First-principles data

Within GGA-PBEsol, CuPdCo2O4 in P2/m is found to have a cell volume of 78.92 Å³ and a number of formula units Z of 1.
Within LDA, SnSiGe₂ in P4̄m2 is found to have a unit cell volume of 94.69 Å³ and a number of formula units Z of 1.